Simulation summary

Cd2Li2Cs2Te3Se (space group C2, no. 5) by HSE06 → volume of the conventional unit cell 666.0 Å³, number of formula units Z 2
delafossite CuScO2 (space group R-3m, no. 166) by PBEsol → volume of the unit cell (hexagonal axes, 12 atoms) 150.1 Å³
Ta-Au-Al compound Ta2AuAl (space group I4/mmm, no. 139) by vdW-DF3-opt1 → volume of the conventional unit cell (Z = 2) 132.8 Å³
B11 CuTi by r2SCAN → unit cell volume (Z = 2) 56.40 Å³, volume per atom 14.10 Å³